DFT results

We ran PBEsol on Ir2PtNiAl4 in P4mm and found that its conventional cell volume (Z = 1) is 105.7 Å³ and its volume per atom is 13.21 Å³.
We ran TM on strontium sulfide in R3m and found that its conventional cell volume (hexagonal axes) is 328.2 Å³, its number of formula units Z is 6 and its volume per atom is 27.35 Å³.
When CaAuBiSe3 in P21/m is calculated with PET-OMAD-S (machine-learned potential), the conventional cell volume is 295.1 Å³ and the number of formula units Z is 2.
We ran MACE-MPA-0 (machine-learned potential) on Mg2HfO4 in C2/m and found that its conventional cell volume is 184.3 Å³ and its number of atoms in the cell is 14.
When CSiGe2 in Pmn2_1 is calculated with BEEF-vdW, the conventional cell volume (Z = 2) is 134.7 Å³.
When Z-phase TaCrN in P4/nmm is calculated with r²SCAN, the conventional cell volume (Z = 2) is 66.15 Å³ and the volume per atom is 11.02 Å³.
When NaAgSiF6 in P312 is calculated with r²SCAN, the conventional cell volume is 122.6 Å³ and the number of atoms in the cell is 9.
When MoSeTe in P6_3mc is calculated with rev-vdW-DF2, the conventional cell volume (Z = 2) is 136.6 Å³.
We ran r²SCAN on Mn2Co in Imma and found that its conventional cell volume (Z = 8) is 301.7 Å³.
When Sc2CuSnN4 in P-6m2 is calculated with PBE, the conventional cell volume (Z = 1) is 109.0 Å³ and the volume per atom is 13.62 Å³.
When Au2GeSe3 in Imm2 is calculated with PET-OMat-S (machine-learned potential), the conventional cell volume is 314.1 Å³ and the number of atoms in the cell is 12.
We ran rev-vdW-DF2 on GeBi2Sb2S7 in P3m1 and found that its conventional cell volume is 291.3 Å³, its number of formula units Z is 1 and its volume per atom is 24.27 Å³.
When HfZr3Mo2Si4 in Cm is calculated with r²SCAN, the conventional cell volume is 679.3 Å³ and the number of formula units Z is 4.
We ran TM on ScRhAu2 in P4/mmm and found that its conventional cell volume (Z = 1) is 65.43 Å³ and its volume per atom is 16.36 Å³.
We ran r²SCAN on Ba2Ag4InGa3 in P-4m2 and found that its conventional cell volume is 243.1 Å³ and its number of formula units Z is 1.
We ran PBEsol on MgCd2S2Se in Imm2 and found that its conventional cell volume is 301.8 Å³, its number of formula units Z is 2 and its volume per atom is 25.15 Å³.
We ran PBE+D3 on In2PSb in P-4m2 and found that its conventional cell volume is 246.0 Å³, its number of formula units Z is 2 and its volume per atom is 30.75 Å³.
When CaHoV2O6 in Pc is calculated with PBE+U, the conventional cell volume is 228.0 Å³ and the number of atoms in the cell is 20.
When NbMnSi in P-62m is calculated with MACE-MPA-0 (machine-learned potential), the conventional cell volume (9 atoms) is 126.8 Å³.
We ran r²SCAN on Ga2SiAs in P-4m2 and found that its conventional cell volume (4 atoms) is 89.28 Å³.
When Li6NCl3 in P-3m1 is calculated with PET-OMat-S (machine-learned potential), the conventional cell volume (10 atoms) is 145.1 Å³.
We ran r²SCAN+rVV10 on Cs4Rb2C32Te9 in Pmm2 and found that its conventional cell volume is 981.8 Å³ and its number of formula units Z is 1.
We ran r²SCAN on BaHf(BO3)2 in R-3c and found that its conventional cell volume (hexagonal axes, 60 atoms) is 781.2 Å³.
We ran r²SCAN+rVV10 on NaHg2TaBr6 in Fm-3m and found that its conventional cell volume (Z = 4) is 1256 Å³.